DFT results

crystal & space group & functional & site-averaged Fe spin moment m$_s$ in atom-centred spheres [μB] \\
\hline
PrFeSi (praseodymium iron silicide) & P4/nmm, no. 129 & r2SCAN & 2.45 \\